First-principles data

Within PET-OMat-S (machine-learned potential), BaMg3SnN4 in Cm is found to have a unit cell volume of 272.2 Å³, a number of formula units Z of 2 and a volume per atom of 15.12 Å³. K₃AuO₂ in P4₂/mnm was studied in r2SCAN, where its cell volume V (Z = 2) equals 267.7 Å³ and its volume per atom equals 22.31 Å³.